Formula; Symmetry; Method; Result
rhombohedral Hf2Mo3Pt; R-3m; MS-B86bl; "unit cell volume (hexagonal axes) 314.5 Å³; number of formula units Z 3"
monoclinic Sr2In3Bi2; C2/m; DFT (r2SCAN); cell volume V (14 atoms) 452.6 Å³
Cu2TeCl2; P-1; r2SCAN+rVV10; "volume of the conventional unit cell (10 atoms) 212.3 Å³; volume per atom 21.23 Å³"
tetragonal NiPdCu4Zn6; I4/mmm; DFT (r2SCAN); "volume of the conventional unit cell 302.2 Å³; number of formula units Z 2"
Sr3GeN3; R-3; DFT (r2SCAN); unit cell volume (hexagonal axes, Z = 6) 795.9 Å³
Cu10InSn; C2/m; HSE12s+SOC; unit cell volume (24 atoms) 329.4 Å³
Si4S7O; P1; DFT (PBEsol); unit-cell volume (Z = 1) 250.3 Å³
Mg2SiO4; Fddd; DFT (PBEsol); volume of the conventional unit cell (56 atoms) 585.6 Å³
monoclinic Li5In2SbTe2S6; P2; r2SCAN+rVV10; "unit cell volume 387.2 Å³; number of atoms in the cell 16; volume per atom 24.20 Å³"
B2 TaRu; -; DFT (PBE); unit cell volume (Z = 1) 31.78 Å³
tetragonal Ni2CuAl; I-4m2; DFT (PBEsol); "unit cell volume 90.01 Å³; number of formula units Z 2; volume per atom 11.25 Å³"
monoclinic Bi2Sc4SeTe8; Cm; r2SCAN+D3(BJ); "conventional cell volume 935.2 Å³; number of formula units Z 2"